compound	symmetry	case	theory	remark	result	observed
Sc4ZrZn	P4/mmm	-	r2SCAN	-	ε2^inter(3 eV) 11; ε2^inter(5 eV) 4.6	-
YNi₂GeP	I4mm	on the lattice of YRu2GeP	r2SCAN	-	average nearest-neighbor distance ⟨dNN⟩ 2.495 Å; average of the 4 shortest interatomic distances from the Ni site 2.359 Å	-
monolayer GeH stacked on monolayer BiTeBr	-	-	r2SCAN+rVV10	unreliable, as it has next to no gap	interlayer binding energy per unit area 7.11 meV Å⁻²; interlayer distance d 2.638 Å	-
rhombohedral La₂NiMnO₆	-	-	r2SCAN+U	-	rms vibrational amplitude of oxygen in the c direction at 298 K 0.098 Å; root-mean-square displacement of oxygen perpendicular to the c axis at 298 K 0.086 Å	-
Tl₆TaCl₁₂	R-3	-	r2SCAN+rVV10	-	Tl 6s PDOS at EF (states/eV/Tl atom) 0.64; Tl 6p PDOS at EF (states/eV/Tl atom) 0.099; Ta 5d PDOS at EF (states/eV/Ta atom) 0.13; Cl 3p PDOS at EF (states/eV/Cl atom) 0.53	-
ordered CdIn₀.₅Al₁.₅O₄	R-3m	-	LDA	-	V/N 11.0 A^3/atom	-
gamma-MnO₂	C2/m	-	r2SCAN+U	-	formation energy relative to the convex hull 0.0 meV per atom; density ρ 4.97 g cm⁻³	MnO2 (polianite, P42/mnm): density = 5.04 g/cm³
AgThPa₂N₅	R3m	-	r2SCAN	-	formation energy from the elements -1.47 eV per atom	-
AgBi₃Se₆	P-1	-	vdW-DF3-opt1	-	density of electronic states g(E) within roughly 0.2 eV on either side of the Fermi level 0.367 states/eV per atom	-
FeMoCl₆	P-31c	-	r2SCAN+U+rVV10	-	formation energy from the elements -1.19 eV per atom	-
Tl5MnCl8	Cmmm	-	r2SCAN+U+rVV10	-	formation energy relative to the convex hull 115 meV per atom; density ρ 4.64 g cm⁻³; formation enthalpy with spin-orbit coupling -1.066 eV per atom	-
MgPd5Pt6	Immm	-	r2SCAN	-	Drude plasma energy ħΩ_p 4.39 eV; root-mean-square Fermi velocity 2.75 ×10⁵ m/s; bulk resistivity × electron mean free path 8.65 ×10⁻¹⁶ Ω m²; minimum plasma energy ħω_p 4.10 eV; maximum Drude plasma frequency 4.70 eV; product of bulk resistivity and mean free path (ρ0λ) along the optimal axis 7.57 ×10⁻¹⁶ Ω m²	-
TaV₂Si₆	C222	-	PBEsol	-	density of electronic states g(E) within roughly 0.2 eV on either side of the Fermi level 0.494 states/eV per atom; VRH shear modulus G 151.8 GPa; aggregate Young's modulus Y (VRH) 359.2 GPa; ν (Hill average) 0.183; longitudinal wave velocity of the polycrystalline aggregate 7.858 km s⁻¹; aggregate shear-wave velocity VS 4.892 km s⁻¹	-
Na₂AuSb	Cmcm	P incorporated on the Sb sublattice (P_Sb), 1 in 8	PBEsol	-	ΔE_sub 0.00 eV	-
Eu₂BN₂I	P2₁/m	-	r2SCAN	-	mean Bader charge on europium atoms 1.52 e; mean Bader charge on boron atoms 2.11 e; mean Bader charge on nitrogen atoms -2.16 e; mean Bader charge on iodine atoms -0.82 e	-
K₂Sn₂S₅	C2/c	-	r2SCAN, corrected for spin-orbit coupling	-	formation energy from the elements -0.91 eV per atom	-
Nb3AlC2	P63/mmc	dilute Hf solute	r2SCAN	-	hafnium heat of solution -1.21 eV; solution energy of Hf referenced to its chemical potential at saturation -0.05 eV; change in crystal volume on incorporating a single hafnium impurity 2.6 Å3	-
C₆H₆N₄O₂	P-1	at 2 GPa	r2SCAN+D3(BJ)	doubtful	hole effective mass (harmonic mean over directions) 4.659 m_e	-
PbGeSi₆	R3m	-	r2SCAN	without LO-TO splitting	highest-frequency Γ mode without LO–TO splitting 473 1/cm	-
ordered Mg₀.₂₅Cd₀.₅Hg₀.₂₅Te	P-42m	-	SCAN+rVV10	-	V/N 34.0 A^3/atom	-
ThCr2Si2-type BaRh2As2	I4/mmm	Ba migration by the vacancy mechanism, path: the easiest	r2SCAN on a learned potential's paths	-	activation energy for migration 1.37 eV	-
YCo₂Al₃	P6/mmm	-	r2SCAN	-	electric field gradient Vzz at Co -1.74 ×10²¹ V/m²; EFG asymmetry (Co) 0.16; magnitude of e²qQ/h at the Co site 17.7 MHz; maximum cobalt nuclear quadrupole resonance (NQR) frequency 3.78 MHz	-
InSb₂S₄Cl	C2/m	In-site vacancy (V_In)	r2SCAN+rVV10 with HSE06 band edges	further charges may be stable	300 K emission peak width (FWHM) for capture of a CBM electron by the +2 charge state 0.47 eV	-
ZrAs₂O₇	Pnnm	-	r2SCAN shifted to the HSE06 gap	-	direct-transition absorption onset at α = 1 × 10⁴ cm⁻¹ 6.13 eV; calculated E_onset − Eg 0.55 eV; direct-transition absorption onset at α = 10 × 10⁴ cm⁻¹ 6.85 eV; direct-transition absorption coefficient α(589 nm) 0.00 per μm; theoretical maximum power conversion efficiency of a 0.5 μm thick solar cell from direct absorption 0.0 %	-